DFT-PBE gives NaLiCr2S4 in Imma a volumetric mass density of 3.23 g/cc, a decomposition energy ΔE_d (compound minus competing phases) of 40 meV/atom and an E_coh of 3.85 eV atom⁻¹.
DFT-r2SCAN predicts that NbMg2B4 in Immm has a volumetric mass density of 4.14 g/cc, an E_coh of 5.28 eV atom⁻¹ and a density of states at the Fermi level of 0.174 per eV per atom.
DFT-r2SCAN predicts that Fe2CaAs2 in I4/mmm has a volumetric mass density of 5.39 g/cc, an E_coh of 4.01 eV atom⁻¹ and a density of states at the Fermi level of 0.11 per eV per atom.
DFT-r2SCAN predicts that TiZnF6 in R-3 has a volumetric mass density of 3.65 g/cc, a decomposition energy ΔE_d (compound minus competing phases) of -49 meV/atom and an E_coh of 4.71 eV atom⁻¹.
DFT-PBEsol predicts that Rb2ClF in P4/mmm has a volumetric mass density of 3.142 g/cc, a mean nearest-neighbor separation of 3.099 Å, an average bond length from Cl to its 6 closest atoms of 3.099 Å and an average bond length from F to its 6 closest atoms of 3.099 Å.
DFT-r2SCAN predicts that LiCs2PS4 in C2/c has a volumetric mass density of 2.89 g/cc, a decomposition energy ΔE_d (compound minus competing phases) of -39 meV/atom and an E_coh of 3.48 eV atom⁻¹.
r2SCAN+rVV10 predicts that Hg3Sb2S6 in C2/m has a volumetric mass density of 5.91 g/cc and an E_coh of 2.60 eV atom⁻¹.
DFT-r2SCAN predicts that IrMgK3H6 in P312 has a volumetric mass density of 2.07 g/cc, a decomposition energy ΔE_d (compound minus competing phases) of 89 meV/atom, an E_coh of 2.65 eV atom⁻¹ and a density of states at the Fermi level of 0.16 per eV per atom.
DFT-HSE06 predicts that AgLi2P in P63/mmc has a volumetric mass density of 4.07 g/cc.
DFT-r2SCAN predicts that scheelite-type TcRbO4 has a volumetric mass density of 3.66 g/cc, a decomposition energy ΔE_d (compound minus competing phases) of -154 meV/atom and an E_coh of 4.91 eV atom⁻¹.
r2SCAN+rVV10 predicts that Bi2Th3Te in P4/mmm has a volumetric mass density of 11.59 g/cc, an E_coh of 5.37 eV atom⁻¹ and a density of states at the Fermi level of 0.45 per eV per atom.
r2SCAN+rVV10 predicts that KBr3 in Pbcn has a volumetric mass density of 3.39 g/cc, a decomposition energy ΔE_d (compound minus competing phases) of 45 meV/atom and an E_coh of 2.33 eV atom⁻¹.
DFT-r2SCAN predicts that U5ZrC3 in P3m1 has a volumetric mass density of 15.67 g/cc, an E_coh of 6.50 eV atom⁻¹ and a density of states at the Fermi level of 1.24 per eV per atom.
DFT-r2SCAN gives Ag2K4Te3 in Cmcm a volumetric mass density of 3.32 g/cc, a decomposition energy ΔE_d (compound minus competing phases) of 103 meV/atom and an E_coh of 2.59 eV atom⁻¹.
DFT-PBEsol gives Be4Ni2KAs2 in P4/mmm a volumetric mass density of 4.47 g/cc and a density of states at the Fermi level of 0.27 per eV per atom.
DFT-r2SCAN gives Al2CoY in Cmcm a volumetric mass density of 4.75 g/cc, a decomposition energy ΔE_d (compound minus competing phases) of 15 meV/atom, an E_coh of 4.50 eV atom⁻¹ and a density of states at the Fermi level of 0.74 per eV per atom.
r2SCAN+rVV10 predicts that LuTlOS in P-3m1 has a volumetric mass density of 8.65 g/cc, a decomposition energy ΔE_d (compound minus competing phases) of 35 meV/atom and an E_coh of 5.54 eV atom⁻¹.
DFT-r2SCAN gives MgS2O7 in P212121 a volumetric mass density of 2.52 g/cc, a decomposition energy ΔE_d (compound minus competing phases) of 27 meV/atom and an E_coh of 4.52 eV atom⁻¹.
DFT-PBEsol gives B2 ZnY (+3% axial strain in the [001] direction) a volumetric mass density of 5.828 g/cc, a mean nearest-neighbor separation of 3.058 Å, a minimum first-shell distance around Y of 3.058 Å, a distance from Y to its farthest first-shell neighbor of 3.058 Å and an average transverse strain of -1.139 %.
r2SCAN+rVV10 gives PbRbCl3 in Pnma a volumetric mass density of 4.47 g/cc, a decomposition energy ΔE_d (compound minus competing phases) of 16 meV/atom and an E_coh of 3.38 eV atom⁻¹.
r2SCAN+rVV10 gives KLi5Se3 in Imm2 a volumetric mass density of 2.80 g/cc, a decomposition energy ΔE_d (compound minus competing phases) of 163 meV/atom and an E_coh of 3.16 eV atom⁻¹.
DFT-PBE gives SnCuY in P63mc a volumetric mass density of 6.88 g/cc, a decomposition energy ΔE_d (compound minus competing phases) of -72 meV/atom, an E_coh of 4.25 eV atom⁻¹ and a density of states at the Fermi level of 0.15 per eV per atom.
Measurements on SiO2 (amorphous, fused quartz glass) find a density of 2.2 g/cm³ (293 K). Measurements on SiO2 (amorphous, silica glass) find a cohesive energy of 6.42 eV per atom (mean atomisation enthalpy). DFT-PBE gives SiO2 in P63/mmc a volumetric mass density of 1.55 g/cc, a decomposition energy ΔE_d (compound minus competing phases) of 26 meV/atom and an E_coh of 6.36 eV atom⁻¹.
In the lab, SnK2Br6 (phase not stated) shows a density of 3.783 g/cm³. DFT-r2SCAN predicts that vacancy-ordered double perovskite SnK2Br6 in Fm-3m has a volumetric mass density of 3.73 g/cc, a decomposition energy ΔE_d (compound minus competing phases) of 17 meV/atom and an E_coh of 2.78 eV atom⁻¹.
r2SCAN+rVV10 gives CaBaLi2H6 in P4/mmm a volumetric mass density of 2.98 g/cc and an E_coh of 2.77 eV atom⁻¹.
DFT-r2SCAN predicts that Mo6ZnSe8 Chevrel phase has a volumetric mass density of 6.82 g/cc, a decomposition energy ΔE_d (compound minus competing phases) of 65 meV/atom, an E_coh of 4.27 eV atom⁻¹ and a density of states at the Fermi level of 0.62 per eV per atom.
In experiments on NaH4BO4 (triclinic, P-1), the density is 1.91 g/cm³ (specific gravity). r2SCAN+rVV10 predicts that NaH4BO4 in Cc has a volumetric mass density of 2.05 g/cc, a decomposition energy ΔE_d (compound minus competing phases) of 20 meV/atom and an E_coh of 4.45 eV atom⁻¹.
DFT-r2SCAN gives AlV3N in Pm-3m a volumetric mass density of 5.21 g/cc, an E_coh of 5.18 eV atom⁻¹ and a density of states at the Fermi level of 0.70 per eV per atom.
DFT-r2SCAN gives KInSnTe4 in I-4 a volumetric mass density of 4.48 g/cc, a decomposition energy ΔE_d (compound minus competing phases) of 30 meV/atom and an E_coh of 2.79 eV atom⁻¹.
DFT-PBE predicts that CoTa3 in Fm-3m has a volumetric mass density of 15.39 g/cc, a decomposition energy ΔE_d (compound minus competing phases) of 205 meV/atom, an E_coh of 7.34 eV atom⁻¹ and a density of states at the Fermi level of 0.71 per eV per atom.
r2SCAN+rVV10 predicts that BaLi2Ge in Pmmn has a volumetric mass density of 3.76 g/cc, a decomposition energy ΔE_d (compound minus competing phases) of -19 meV/atom, an E_coh of 2.86 eV atom⁻¹ and a density of states at the Fermi level of 0.08 per eV per atom.
DFT-r2SCAN predicts that Fe4YSi4 in P4/nmm (treated as non-magnetic) has a volumetric mass density of 6.19 g/cc, an E_coh of 5.01 eV atom⁻¹ and a density of states at the Fermi level of 0.548 per eV per atom.